DFT results

| formula | symmetry | method | unit cell volume [Å³] | number of atoms in the cell |
|---|---|---|---|---|
| AuIn2PtTi2 | P-6m2, no. 187 | vdW-DF | 115.9 | 6 |
| CaHf2O6Sr | I-42m, no. 121 | DFT (r2SCAN) | 265.6 | 20 |